Task: estimate the r²SCAN+U result for Ca2 Mn1 O6 Ta1 (P2₁/m).
Answer: volume of the conventional unit cell (20 atoms) 235.8 Å³

Task: estimate the r²SCAN+rVV10 result for C16H22O14P4Pr2 (P-1).
Answer: volume of the conventional unit cell 574.2 Å³, number of atoms in the cell 58 and volume per atom 9.900 Å³

Task: estimate the GGA-PBEsol result for Ag1 Al1 Hg2 Se4 (I-42m).
Answer: volume of the conventional unit cell (Z = 2) 422.0 Å³

Q: What does r²SCAN give for Mg2RuCd (Imm2)?
A: The volume of the conventional unit cell is 137.4 Å³, the number of atoms in the cell is 8 and the volume per atom is 17.18 Å³.

Task: estimate the r²SCAN result for Mg1 Se6 Zn5 (Cm).
Answer: volume of the conventional unit cell (Z = 2) 559.7 Å³

Q: What does OFR2 give for Pd1 Pt1 V6 (Pm-3)?
A: The volume of the conventional unit cell (8 atoms) is 108.1 Å³ and the volume per atom is 13.51 Å³.

Task: estimate the r²SCAN result for Al1 In1 N3 Sc1 (P3m1).
Answer: volume of the conventional unit cell (Z = 1) 64.82 Å³

Task: estimate the rev-vdW-DF2 result for Mo1 S2 Se2 W1 (Pm).
Answer: volume of the conventional unit cell 231.2 Å³ and number of atoms in the cell 12

Task: estimate the r²SCAN result for Fe3NiPt4 (Pmma).
Answer: volume of the conventional unit cell (Z = 2) 219.4 Å³ and volume per atom 13.71 Å³

Task: estimate the r²SCAN+rVV10 result for Sb1 Te3 Y2 (P-4m2).
Answer: volume of the conventional unit cell (Z = 1) 170.4 Å³

Task: estimate the r²SCAN+rVV10 result for Ag1 Au5 Se3 (C2/c).
Answer: volume of the conventional unit cell 1532 Å³ and number of atoms in the cell 72

Q: What does r²SCAN+rVV10 give for Ac1 Ag1 S2 (P-42₁m)?
A: The volume of the conventional unit cell (Z = 2) is 213.9 Å³.

Q: What does r²SCAN give for hcp Ru (P6₃/mmc)?
A: The volume of the conventional unit cell (2 atoms) is 27.09 Å³ and the volume per atom is 13.54 Å³.

Task: estimate the r²SCAN result for Ge1 In2 N4 Zn1 (Pmn2₁).
Answer: volume of the conventional unit cell 213.9 Å³, number of atoms in the cell 16 and volume per atom 13.37 Å³

Task: estimate the r²SCAN result for F6 Zn1 Zr1 (Fm-3m).
Answer: volume of the conventional unit cell (32 atoms) 522.6 Å³

Task: estimate the r²SCAN result for Mg5 Nd1 Ni1 (Cmcm).
Answer: volume of the conventional unit cell (28 atoms) 612.4 Å³